Simulation summary

orthorhombic Ga2 O4 V1 (space group Imma) by DFT-HSE06 => unit-cell volume (Z = 4) 290.9 Å³
Hg3ZnS2Te2 (space group Pmm2) by DFT (LDA) => volume of the unit cell 219.3 Å³, number of formula units Z 1, volume per atom 27.41 Å³
monoclinic Cl4 Li1 Y1 (space group C2/m) by r²SCAN+D3(BJ)-ATM => unit cell volume 301.1 Å³, number of atoms in the cell 12
triclinic Bi1 P4 S4 Sb3 (space group P1) by HSE06+D3 => cell volume 324.3 Å³, number of formula units Z 1, volume per atom 27.03 Å³
monoclinic Hf3 P8 Si3 (space group C2) by PET-OMat-S+D3(BJ) (machine-learned potential) => volume of the unit cell (28 atoms) 539.3 Å³
cubic Ga1 Mn4 Nb4 Ni4 Tl3 (space group P-43m) by DFT-HSE06 (remark: not the ground state; doubtful) => volume of the conventional unit cell 258.6 Å³, number of formula units Z 1
tetragonal Np1 O4 Rb2 (space group I4/mmm) by DFT-r2SCAN => unit cell volume (Z = 2) 260.5 Å³
tetragonal Lu2 Pd4 Sn1 Zn1 (space group I4_1/amd) by DFT-PBE => unit-cell volume 585.3 Å³, number of atoms in the cell 32